First-principles data

According to r²SCAN+rVV10 and r²SCAN, monoclinic BaSr2CaTe4 in P2/m has a frequency of the strongest IR mode of 113 cm⁻¹, an integrated molar absorption coefficient of the strongest IR band of 288 km/mol, a sum of infrared (IR) band intensities of 1471 km/mol and a highest longitudinal-optic (LO) polar mode frequency of 185 cm⁻¹.
At the r²SCAN and HSE06 level, monoclinic BaCu(SeO3)2 in P21/c shows a frequency of the strongest IR mode of 671 cm⁻¹, an integrated molar absorption coefficient of the strongest IR band of 913 km/mol, a sum of infrared (IR) band intensities of 4349 km/mol and a highest longitudinal-optic (LO) polar mode frequency of 851 cm⁻¹.
According to r²SCAN, NdZnSbO in P4/nmm has a frequency of the strongest IR mode of 322 cm⁻¹, an integrated molar absorption coefficient of the strongest IR band of 1588 km/mol, a sum of infrared (IR) band intensities of 3317 km/mol and a highest longitudinal-optic (LO) polar mode frequency of 506 cm⁻¹.
At the r²SCAN+rVV10 and r²SCAN level, InP in P42/mnm shows a frequency of the strongest IR mode of 267 cm⁻¹, an integrated molar absorption coefficient of the strongest IR band of 267 km/mol, a sum of infrared (IR) band intensities of 736 km/mol and a highest longitudinal-optic (LO) polar mode frequency of 359 cm⁻¹. In experiments on InP (phase not stated), the zone-centre LO phonon is 44 meV (single crystal, 1.8 K, from phonon-assisted free exciton cut-off, photoluminescence and reflectivity).
At the r²SCAN level, rhombohedral Sr3MgPtO6 in R-3c shows a frequency of the strongest IR mode of 579 cm⁻¹, an integrated molar absorption coefficient of the strongest IR band of 1685 km/mol, a sum of infrared (IR) band intensities of 6140 km/mol and a highest longitudinal-optic (LO) polar mode frequency of 658 cm⁻¹.
According to r²SCAN, LaAsO4 in I41/a has a frequency of the strongest IR mode of 775 cm⁻¹, an integrated molar absorption coefficient of the strongest IR band of 1769 km/mol, a sum of infrared (IR) band intensities of 4494 km/mol and a highest longitudinal-optic (LO) polar mode frequency of 882 cm⁻¹.
At the r²SCAN+U and HSE06 level, NiInGaF6 in P312 shows a frequency of the strongest IR mode of 378 cm⁻¹, an integrated molar absorption coefficient of the strongest IR band of 798 km/mol, a sum of infrared (IR) band intensities of 2108 km/mol and a highest longitudinal-optic (LO) polar mode frequency of 523 cm⁻¹.
At the r²SCAN level, monoclinic Sr3MoO6 in P21/c shows a frequency of the strongest IR mode of 516 cm⁻¹, an integrated molar absorption coefficient of the strongest IR band of 1448 km/mol, a sum of infrared (IR) band intensities of 11279 km/mol and a highest longitudinal-optic (LO) polar mode frequency of 707 cm⁻¹.
According to r²SCAN+U and HSE06, rhombohedral BaCo2(PO4)2 in R-3 has a frequency of the strongest IR mode of 923 cm⁻¹, an integrated molar absorption coefficient of the strongest IR band of 3990 km/mol, a sum of infrared (IR) band intensities of 8488 km/mol and a highest longitudinal-optic (LO) polar mode frequency of 1168 cm⁻¹.
According to r²SCAN, trigonal LaGa(PO4)2 in P-3 has a frequency of the strongest IR mode of 1056 cm⁻¹, an integrated molar absorption coefficient of the strongest IR band of 4030 km/mol, a sum of infrared (IR) band intensities of 8771 km/mol and a highest longitudinal-optic (LO) polar mode frequency of 1168 cm⁻¹.
At the r²SCAN level, Sr2BiVO6 in Cmc21 shows a frequency of the strongest IR mode of 804 cm⁻¹, an integrated molar absorption coefficient of the strongest IR band of 1154 km/mol, a sum of infrared (IR) band intensities of 6657 km/mol and a highest longitudinal-optic (LO) polar mode frequency of 875 cm⁻¹.
At the r²SCAN level, rhombohedral Ba3YIrO6 in R-3c shows a frequency of the strongest IR mode of 384 cm⁻¹, an integrated molar absorption coefficient of the strongest IR band of 2099 km/mol, a sum of infrared (IR) band intensities of 6830 km/mol and a highest longitudinal-optic (LO) polar mode frequency of 563 cm⁻¹.